1. BaGaSn (P3m1): DFT (r2SCAN) E_hull 9 meV/atom, E_coh 3.38 eV/atom, N(EF) 0.43 per eV per atom, band-structure Sommerfeld coefficient γ_band 3.06 mJ/(mol K²), density 5.64 g/cm3, formation enthalpy with spin-orbit coupling -0.666 eV/atom
2. potassium silver bromide K₃Ag₂Br₇ (I4/mmm): r2SCAN+rVV10 E_hull 19 meV/atom, E_coh 2.78 eV/atom, N(EF) 0.17 per eV per atom, band-structure Sommerfeld coefficient γ_band 4.9 mJ/(mol K²), density 3.97 g/cm3
3. Co3GaAl2 (P4/mmm): PBEsol+DMFT electronic specific heat coefficient Cel/T 8.004 mJ/(mol K²)
4. Sc-Co-Ag compound Sc₃CoAg₂ (P4/mmm), ε_biax = +1.5% in the (001) plane: PBEsol+DMFT electronic specific heat coefficient Cel/T 14.322 mJ/(mol K²)
5. magnesium silver telluride MgAg₂Te₂ (P3̄m1): DFT (PBEsol) min. optical phonon freq. at Γ (imag. as negative) 66.89 cm^-1, αV/3 (300 K) 19.00 ppm/K, α⊥c(300 K) 23.96 ppm/K, c-axis coefficient of thermal expansion (CTE) at 300 K 9.079 ppm/K, Grüneisen constant γ at 300 K 1.935, heat capacity Cp at 300 K 125.70 J/(mol K)
6. Zr-Ir-Ni-Zn compound Zr₃IrNi₂Zn₃ (P6̄2m), (101̄0) slab, 6.1 Å thick film: PBEsol+DMFT electronic specific heat coefficient Cel/T 25.812 mJ/(mol K²)
7. Eu-Cd compound EuCd (Pm3̄m): DFT (r2SCAN) E_hull 0.0 meV/atom, E_coh 2.02 eV/atom, N(EF) 0.72 per eV per atom, band-structure Sommerfeld coefficient γ_band 3.38 mJ/(mol K²), density 7.36 g/cm3
8. Ge–Te–Se glass (35 at.% Ge, 50 at.% Te and 15 at.% Se): r2SCAN+rVV10 (remark: a learned potential made the glass) S_vib(300 K) 5.42 k_B per atom, zero-point energy (ZPE) 22.2 meV/atom
9. Mg2CuGaS4 (I-42m): PET-OMAD-S (machine-learned potential) min. optical phonon freq. at Γ (imag. as negative) 92.74 cm^-1, αV/3 (300 K) 5.875 ppm/K, Grüneisen constant γ at 300 K 0.660, heat capacity Cp at 300 K 178.08 J/(mol K), standard entropy at 298.15 K 225.28 J/(mol K)
10. Y-Cu-Zn-Ga compound YCuZnGa₂ (I4̄m2): DFT (r2SCAN) E_hull 7 meV/atom, E_coh 3.54 eV/atom, N(EF) 0.32 per eV per atom, band-structure Sommerfeld coefficient γ_band 3.70 mJ/(mol K²), density 6.83 g/cm3
11. Li2NiP2 (P4/mbm): DFT (r2SCAN) E_hull 10 meV/atom, E_coh 3.60 eV/atom, N(EF) 0.29 per eV per atom, band-structure Sommerfeld coefficient γ_band 3.45 mJ/(mol K²), density 3.33 g/cm3
12. Be₂SiON₂ (Cmc2₁): a learned potential, harmonic, on a structure that the potential relaxed and DFT didn't first phononic band gap edge ratio from a machine-learned interatomic potential (upper/lower, 1 when there is no gap) 1, EZP (ML potential) 117.7 meV/atom, S_vib (298 K, MLIP) 42.0 J/(mol K)
13. molybdenum chromium boride MoCrB₂ (I4₁md): DFT (r2SCAN) E_hull 29 meV/atom, E_coh 5.82 eV/atom, N(EF) 0.48 per eV per atom, band-structure Sommerfeld coefficient γ_band 4.56 mJ/(mol K²), density 7.48 g/cm3
14. iron nickel germanide Fe₃Ni₆Ge (P2₁/m): DFT (r2SCAN) E_hull 44 meV/atom, E_coh 4.70 eV/atom, N(EF) 0.62 per eV per atom, band-structure Sommerfeld coefficient γ_band 14.7 mJ/(mol K²), density 8.75 g/cm3
15. Zr₄Ir₄FeCoNi₂Al₄ (I4̄2m), ε_biax = +4.5% in the (001) plane: PBEsol+DMFT electronic specific heat coefficient Cel/T 50.00 mJ/(mol K²)
16. Sr-Ca-Mg compound Sr₅CaMg (P4/mmm): DFT (r2SCAN) E_hull 97 meV/atom, E_coh 1.76 eV/atom, N(EF) 0.73 per eV per atom, band-structure Sommerfeld coefficient γ_band 12.04 mJ/(mol K²), density 2.33 g/cm3